Calculated properties

We ran PET-OMat-S (machine-learned potential) on Nb2VSi6 (C222) and found that its unit cell volume (18 atoms) is 255.4 Å³.

We ran r2SCAN on beta-PbO and found that its unit cell volume is 164.2 Å³ and its number of formula units Z is 4.